BeP$_2$ (space group Pna2$_1$) / HSE06 hybrid DFT / magnetic moment 0.00 μB/formula unit
TcWNb$_{10}$Bi$_4$O$_{36}$ (space group P-1) / r2SCAN meta-GGA / magnetic moment 0.00 μB/formula unit
Nb$_2$Mn$_4$O$_9$ (space group P-3c1) / r2SCAN+D4 (remark: in its own antiferromagnetic order) / magnetic moment 0.00 μB/formula unit
Co$_4$Ru (space group I4/m) / rVV10+SOC (remark: another spin order may be lower) / magnetic moment 3.28 μB/formula unit
Nb$_3$Sb$_2$Se$_5$ (space group I-43m) / HSE06 hybrid DFT / magnetic moment 0.00 μB/formula unit
Cu$_3$Co$_4$Ti (space group I4/mmm) / GGA-PBEsol (remark: another spin order may be lower) / magnetic moment 4.68 μB/formula unit
double perovskite OsCrCa$_2$O$_6$ / r2SCAN+rVV10 / magnetic moment 0.00 μB/formula unit
PtPb$_2$I$_6$ (space group P2$_1$/c) / r2SCAN+rVV10 / magnetic moment 0.00 μB/formula unit
PdCa$_2$Se (space group R-3m) / r2SCANh / magnetic moment 0.00 μB/formula unit
Al$_2$Lu$_4$O (space group I4/mmm) / r2SCAN meta-GGA / magnetic moment 0.00 μB/formula unit
PdCo$_3$Te$_8$ (space group P2/m) / r2SCAN+rVV10 (remark: the magnetic order is undecided) / magnetic moment 3.78 μB/formula unit
Fe$_2$Sr$_2$OSe$_2$F$_2$ (space group I4/mmm) / r2SCAN meta-GGA / magnetic moment 0.00 μB/formula unit
TlVS3 (space group Cmc21) / r2SCAN+rVV10 / magnetic moment 0.00 μB/formula unit
Pd6S (space group P-3m1) / r2SCAN meta-GGA / magnetic moment 0.00 μB/formula unit
RhBa$_3$KO$_6$ (space group R-3c) / r2SCAN meta-GGA / magnetic moment 2.00 μB/formula unit
Rb2Y6ThHf3O18 (space group P21/m) / r2SCAN+rVV10 / magnetic moment 0.00 μB/formula unit
VNbTi$_6$CN$_7$ (space group R3m) / r2SCAN meta-GGA / magnetic moment 0.00 μB/formula unit
Mn$_6$Cr$_2$Nb$_3$Zr (space group Cm) / r2SCAN meta-GGA / magnetic moment 0.00 μB/formula unit
Ni$_2$LuSi$_2$ (space group I4/mmm) / r2SCAN meta-GGA / magnetic moment 0.00 μB/formula unit
NpSrRbBr$_6$ (space group P-31c) / r2SCAN+U / magnetic moment 4.00 μB/formula unit
B2 IrAl (space group Pm-3m) / r2SCAN meta-GGA / magnetic moment 0.00 μB/formula unit
MnTiN2 (space group P4/nmm) / r2SCAN meta-GGA / magnetic moment 0.00 μB/formula unit
Ti$_2$WHfO$_8$ (space group Cmm2) / HSE06 hybrid DFT (remark: another spin order may be lower) / magnetic moment 2.00 μB/formula unit
AgNbZr (space group P4/nmm) / r2SCAN meta-GGA / magnetic moment 0.00 μB/formula unit
Fe$_2$V (space group I4/mmm) / LDA+SOC (remark: doubtful) / magnetic moment 3.22 μB/formula unit
RhLiK$_2$ (space group Fm-3m) / r2SCAN meta-GGA (remark: the magnetic order is undecided) / magnetic moment 0.05 μB/formula unit
Sr24MoSi7O8 (space group Pm) / r2SCANh / magnetic moment 0.00 μB/formula unit
MnLiF$_4$ (space group P2$_1$/c) / r2SCAN+rVV10 (remark: other calculations of this phase find no net moment) / magnetic moment 4.00 μB/formula unit
Cs3SnTe (space group P63/mmc) / GGA-PBE / magnetic moment 0.00 μB/formula unit
SnHf$_3$O$_8$ (space group P-1) / r2SCAN meta-GGA / magnetic moment 0.00 μB/formula unit
MgAs$_2$Br$_2$ (space group P-3m1) / r2SCAN+rVV10 / magnetic moment 0.00 μB/formula unit
Zr$_5$H$_8$ (space group I4/m) / r2SCAN meta-GGA / magnetic moment 0.00 μB/formula unit